DFT results

Within r²SCAN, CaPdF5 in C2/c is found to have a shortest Pd–F distance of 1.93 angstrom and a shortest Ca–F distance of 2.20 angstrom. Within r2SCAN+U, Tl2AgUBr8 in #10 is found to have an effective mass of holes in the [101] direction of 0.71 mₑ, an effective mass of holes in the b direction of 3.0 mₑ and an effective mass of holes in the [10−1] direction of 5.4 mₑ. RbNaPaS3 in #11 was studied in r2SCAN+rVV10 shifted to the HSE06 gap, where its refractive index extrapolated to infinite wavelength equals 2.12, its high-frequency dielectric constant ε_∞ equals 4.49, its 589 nm refractive index equals 2.23, its long-wavelength Δn equals 0.136, its 589 nm birefringence equals 0.302 and its direct-transition absorption onset at α = 1 × 10⁴ cm⁻¹ equals 2.01 eV. TiSnO3 in P21/m was studied in r2SCAN+rVV10, where its computed 1L band gap equals 2.86 eV, its computed minimum direct band gap of the monolayer equals 3.22 eV and its computed monolayer bandgap with SOC equals 2.85 eV. Within r2SCAN+rVV10, Cs4Fe2S5 in #2 is found to have a m_h* (2° from a) of 7.3 mₑ. Within r2SCAN+rVV10, BaCu2HfSe4 in #23 is found to have an EFG V_zz (Se) of 9.37 ×10²¹ V/m² and an asymmetry parameter of the electric field gradient at Se of 0.25. SrCaMgP2 in #36 (at a temperature of 300 K) was studied in r2SCAN+rVV10, where its lattice thermal conductivity (k_L) equals 3.5 W m-1 K-1, its lattice thermal conductivity κ_l in the absence of isotopic disorder equals 3.5 W m-1 K-1, its κ_L at 100 nm grain size equals 2.4 W m-1 K-1, its lattice thermal diffusivity α_L equals 2.3 mm²/s, its C_V equals 1.54 MJ/(m³ K) and its C_v-weighted anharmonic phonon linewidth as % of frequency equals 1.6. Zr3S4 in Cmmm was studied in r²SCAN, where its average atomic basin volume of zirconium from Bader analysis equals 13.4 Å^3 and its average atomic basin volume of sulfur from Bader analysis equals 24.4 Å^3.